AgGaTe2 (P-4m2) / HSE06 + SOC / intrinsic a-axis thermopower at 300 K -289 μV K⁻¹ / intrinsic a-axis thermopower at 600 K -214 μV K⁻¹ / intrinsic a-axis thermopower at 900 K -170 μV K⁻¹ / intrinsic c-axis thermopower at 300 K -383 μV K⁻¹ / intrinsic c-axis thermopower at 600 K -223 μV K⁻¹ / intrinsic c-axis thermopower at 900 K -166 μV K⁻¹
N2Sr2Zn (I4/mmm) / HSE06 + SOC / intrinsic a-axis thermopower at 900 K 206 μV K⁻¹ / intrinsic c-axis thermopower at 900 K -1104 μV K⁻¹
AgPbPr (P63mc) / r2SCAN + SOC (remark: The undoped crystal's own electrons and holes change the coefficient by 10 μV/K or more up to 10²⁰ per cm³ at 300 K, up to 10²⁰ at 600 K and up to 10²⁰ at 900 K, and the second set's often at heavier doping and lower temperature too. Those values, of which some even have their sign reversed, hang on the overlap, and on giving electrons and holes the same relaxation time. r2SCAN can close a real gap. In the DFT code and without spin-orbit coupling, HSE06 gives these bands no gap) / intrinsic a-axis thermopower at 300 K -18 μV K⁻¹ / intrinsic a-axis thermopower at 600 K -23 μV K⁻¹ / intrinsic a-axis thermopower at 900 K -23 μV K⁻¹ / intrinsic c-axis thermopower at 300 K -51 μV K⁻¹ / intrinsic c-axis thermopower at 600 K -78 μV K⁻¹ / intrinsic c-axis thermopower at 900 K -77 μV K⁻¹
Ba3In2O5Te (P4/mmm) / HSE06 + SOC / intrinsic a-axis thermopower at 300 K -194 μV K⁻¹ / intrinsic a-axis thermopower at 600 K -117 μV K⁻¹ / intrinsic a-axis thermopower at 900 K -85 μV K⁻¹ / intrinsic c-axis thermopower at 300 K -795 μV K⁻¹ / intrinsic c-axis thermopower at 600 K -456 μV K⁻¹ / intrinsic c-axis thermopower at 900 K -342 μV K⁻¹
Ba2O6RhTe (R-3m) / HSE06 + SOC / intrinsic a-axis thermopower at 900 K 708 μV K⁻¹
Ga2STe3Zn (P1) / HSE06 + SOC / intrinsic thermopower at 900 K -422 μV K⁻¹
As2Co (P21/c) / r2SCAN + SOC (remark: The undoped crystal's own electrons and holes change the coefficient by 10 μV/K or more up to 10¹⁸ per cm³ at 300 K, up to 10²⁰ at 600 K and up to 10²⁰ at 900 K, and the second set's often at heavier doping and lower temperature too. Those values, of which some even have their sign reversed, hang on the gap, and on giving electrons and holes the same relaxation time. r2SCAN usually makes a gap too narrow. HSE06 gives these bands a gap of 0.28 eV) / S (undoped, third-best conducting axis, 300 K) 288 μV K⁻¹ / S (undoped, third-best conducting axis, 600 K) 134 μV K⁻¹ / S (undoped, third-best conducting axis, 900 K) 77 μV K⁻¹
Cu2S3SeSiZn (Cm) / r2SCAN + SOC / Seebeck coefficient α (undoped, direction of maximum σ, T = 900 K) -486 μV K⁻¹ / 900 K undoped thermopower along the axis of second-highest σ -610 μV K⁻¹ / S (undoped, third-best conducting axis, 900 K) -569 μV K⁻¹